DFT results

RuAl (111) on a tetragonal MoO2 (101) substrate
functional: r2SCAN+rVV10
work of separation: 3.28 J/m²
shortest distance across: 1.89 Å

NaSn2N2 (R-3m)
functional: r2SCAN+rVV10
least plasma energy over polarisations: 1.53 eV
ratio of the second-greatest to the greatest of the three principal plasma energies: 1
share of sunlight that a flat surface absorbs: 63 %
transmittance of daylight through a film 10 nm thick: 45 %
plasmonic quality −ε1/ε2 at 1064 nm: 0.00
reflectance at 1064 nm: 55 %

F5 Ti1 Tl1 (Imma)
functional: DFT-r2SCAN
formation energy: -3.22 eV per atom

BiIn4Te3 (R-3m)
functional: r2SCAN+rVV10
density: 7.34 g/cm³
energy above competing phases: 40 meV/atom
cohesive energy: 2.88 eV/atom
states at Fermi level: 0.31 per eV per atom

Y6CmO12 (R-3)
functional: DFT-r2SCAN
effective density of valence states at 300 K: 7.9e+20 per cm³
distance to the next valence band of its spin: 0.00 eV
distance to the valence top of the other spin: 0.04 eV

SrCdSn2Cl8 (P-1)
functional: r2SCAN+rVV10
energy above hull: 67 meV/atom
cohesive energy: 3.36 eV/atom
density: 3.48 g/cm³
formation energy with spin-orbit coupling: -1.631 eV/atom

K1 Rb1 S1 (P42/mmc)
functional: GW (G0W0 from HSE06)
calculated smallest direct gap: 4.090 eV

tetragonal scheelite BiVO4
functional: DFT-r2SCAN
lattice constant a: 5.129 Å
lattice constant c: 11.621 Å
experiment: a = 5.147, c = 11.722 Å (tetragonal scheelite type)

Ta1 Zr2 (C2/m)
functional: DFT-r2SCAN
field gradient Vzz (Ta): 9.01 ×10²¹ V/m²
field gradient's asymmetry (Ta): 0.35
quadrupole coupling size (Ta): 690 MHz
highest NQR line (Ta): 146 MHz

Cd4 F6 O1 (P42/nmc)
functional: DFT-r2SCAN
r2SCAN gap without the coupling: 2.50 eV

Sr3Zn2In2 (C2/m)
functional: DFT-r2SCAN
shear modulus: 11.7 GPa
Young's modulus: 31.4 GPa
Poisson ratio: 0.33
density: 4.76 g/cm³
hydrostatic bulk modulus: 30.5 GPa
universal anisotropy index: 6.3

Au2 La1 Zn1 (Cmcm)
functional: DFT-r2SCAN
electrons per atom (filled shells, La 5d): 2.3
band centre from the Fermi level (filled shells, La 5d): -2.55 eV
electrons per atom (filled shells, La 4f): 0.2
band centre from the Fermi level (filled shells, La 4f): -2.11 eV
electrons per atom (filled shells, Au 5d): 9.7
band centre from the Fermi level (filled shells, Au 5d): -4.85 eV